Computed values

Crystal, Symmetry, Method, Result
Zr2GaN, R3m, DFT (PBEsol), unit cell volume (hexagonal axes) 189.3 Å³; number of formula units Z 3
Ir₂PtCuAl₄, "C222, orthorhombic", DFT (r2SCAN), cell volume (16 atoms) 219.8 Å³
MoNi5, Cmmm, MACE-MPA-0 (machine-learned potential), unit-cell volume 139.4 Å³; number of formula units Z 2; volume per atom 11.61 Å³
AlB2-type titanium diboride, -, revTPSS, volume of the conventional unit cell (3 atoms) 25.23 Å³; volume per atom 8.410 Å³
samarium scandate, "Pnma, orthorhombic", r2SCAN+rVV10, unit cell volume 251.8 Å³; number of formula units Z 4
SrLa₃Al₈, "P4̄m2, tetragonal", DFT (r2SCAN), unit-cell volume 271.4 Å³; number of atoms in the cell 12; volume per atom 22.62 Å³
LaBi2, Cmmm, PBE+D3(BJ), cell volume V 379.2 Å³; number of formula units Z 4; volume per atom 31.60 Å³
KAlTi2N4, R-3m, r2SCAN+rVV10, "volume of the conventional unit cell (hexagonal axes, Z = 3) 258.0 Å³; volume per atom 10.75 Å³"
TiZrB₂, "Amm2, orthorhombic", OFR2, volume of the conventional unit cell 96.32 Å³; number of formula units Z 2
Ga₂AlPSb₂, "I4̄m2, tetragonal", PET-OMat-S (machine-learned potential), cell volume (12 atoms) 322.6 Å³
CsK₂Ag₂Cl₇, "I4/mmm, tetragonal", r2SCAN+rVV10, conventional cell volume (24 atoms) 654.0 Å³
Co₂VGeSi₂, "P4/mmm, tetragonal", MACE-MPA-0 (machine-learned potential), cell volume 69.89 Å³; number of formula units Z 1
Li₂SnTeO₆, "R3, rhombohedral", SevenNet-l3i5 (machine-learned potential), "cell volume (hexagonal axes, Z = 3) 323.3 Å³; volume per atom 10.78 Å³"
titanium dioxide, "P3₂21, trigonal", MACE-MPA-0 (machine-learned potential), unit cell volume 177.5 Å³; number of atoms in the cell 9
LaAuZn, "P6̄m2, hexagonal", TM, volume of the unit cell (3 atoms) 67.38 Å³
KAg₃F₆, "Cmmm, orthorhombic", DFT-LDA, unit cell volume (Z = 2) 307.8 Å³